- InS, atomically thin sheet: DFT-PBEsol calculated max. energy gap near EF 1.800 eV, calculated E_LUMO − E_HOMO 1.800 eV
- tetragonal LaAcO2Te (I4mm), T = 600 K: DFT-r2SCAN a-axis lattice thermal conductivity of a single 100 nm grain 3.2 W/mK, κL ∥ b (within one 100 nm grain) 3.2 W/mK, lattice thermal conductivity κL of an individual 100 nm crystallite along the c axis 1.1 W/mK
- MnGa2S4 (I-4), +1.5% biaxial strain in the (001) plane: DFT-PBEsol magnetic moment 0.71 μB per atom
- monoclinic Rb2TlPuSe4 (P2/m): r2SCAN+rVV10 magnetic moment 0.58 μB per atom